Calculated properties

Within r2SCAN, Co₂NP₂Sr in I4/mmm, #139 is found to have a unit-cell volume (Z = 2) of 160.3 Å³.

Within LDA, WCd6 in Fm-3m is found to have a unit-cell volume of 559.1 Å³ and a number of atoms in the cell of 28.

the radium actinium bismuth oxide Ra₂AcBiO₆ in I4/m, #87 was studied in r2SCAN, where its unit-cell volume (20 atoms) equals 365.0 Å³.

Within r²SCAN+U, the indium chromium oxide InCrO₂ in R-3m, #166 is found to have a unit-cell volume (hexagonal axes, 12 atoms) of 151.7 Å³.

Within PET-MAD-S 1.6+D3(BJ) (machine-learned potential), S₇Sb₈Se₅ in Pm, #6 is found to have a unit-cell volume of 519.6 Å³, a number of formula units Z of 1 and a volume per atom of 25.98 Å³.

Within r2SCAN, LaAuAlSi2 in I4mm is found to have a unit-cell volume (Z = 2) of 198.7 Å³ and a volume per atom of 19.87 Å³.

Within PBEsol, Pb₅S₃SnTe₃ in P3m1, #156 is found to have a unit-cell volume (12 atoms) of 345.7 Å³ and a volume per atom of 28.81 Å³.

GaAl2P3 in I-4m2 was studied in PBEsol, where its unit-cell volume equals 244.2 Å³, its number of formula units Z equals 2 and its volume per atom equals 20.35 Å³.

Within r²SCAN+rVV10, the hafnium nitride Hf₁₅N₁₆ in Im-3m, #229 is found to have a unit-cell volume (Z = 2) of 729.7 Å³.

intermetallic LaAg₂Ga₂ in I4/mmm, #139 was studied in PBEsol, where its unit-cell volume equals 204.0 Å³ and its number of formula units Z equals 2.

InSbTe2 in P21/m was studied in BEEF-vdW, where its unit-cell volume equals 272.9 Å³ and its number of formula units Z equals 2.

rocksalt zinc(II) sulfide was studied in optB88-vdW, where its unit-cell volume equals 134.2 Å³ and its number of formula units Z equals 4.

Hg4ZnS5 in R3m was studied in r2SCAN, where its unit-cell volume (hexagonal axes) equals 740.0 Å³, its number of formula units Z equals 3 and its volume per atom equals 24.67 Å³.

the manganese tungsten fluoride MnWF₆ in R-3, #148 was studied in PW91, where its unit-cell volume (hexagonal axes, 24 atoms) equals 393.7 Å³.

Within HSE06, CsKPd2F6 in Fm-3m is found to have a unit-cell volume (40 atoms) of 657.2 Å³.

Ca3ZrSi2O9 in P21/c was studied in r2SCAN, where its unit-cell volume (Z = 4) equals 782.4 Å³ and its volume per atom equals 13.04 Å³.

Within r²SCAN+D3, C₃I₃O₃Os in P-1, #2 is found to have a unit-cell volume (20 atoms) of 487.6 Å³ and a volume per atom of 24.38 Å³.

C₃Si₂Zr₅ in R-3m, #166 was studied in r2SCAN, where its unit-cell volume (hexagonal axes) equals 468.7 Å³ and its number of atoms in the cell equals 30.

intermetallic RuNi in R-3m, #166 was studied in PBE, where its unit-cell volume (hexagonal axes) equals 74.94 Å³ and its number of formula units Z equals 3.

Within PET-OMat-S+D3(BJ) (machine-learned potential), LaYCu2S4 in P-3m1 is found to have a unit-cell volume of 213.6 Å³ and a number of formula units Z of 1.

Y2IrSi in Amm2 was studied in HSE06, where its unit-cell volume (Z = 2) equals 175.7 Å³.

CNTaV in P-6m2, #187 was studied in r2SCAN, where its unit-cell volume equals 46.21 Å³, its number of atoms in the cell equals 4 and its volume per atom equals 11.55 Å³.

Within r2SCAN, CoPdPt2 in R-3m is found to have a unit-cell volume (hexagonal axes, Z = 3) of 171.5 Å³ and a volume per atom of 14.29 Å³.

Within r2SCAN, Hf2PbC in P63/mmc is found to have a unit-cell volume (Z = 2) of 143.6 Å³.